Simulation summary

According to DFT-r2SCAN, K3BiO4 (P-1) has a vibrational free energy (50 K) of 43 meV/atom, a vibrational free energy (100 K) of 40 meV/atom, a vibrational free energy (200 K) of 23 meV/atom, a vibrational free energy (298 K) of -4 meV/atom, a vibrational free energy (600 K) of -125 meV/atom and a vibrational free energy (1000 K) of -343 meV/atom.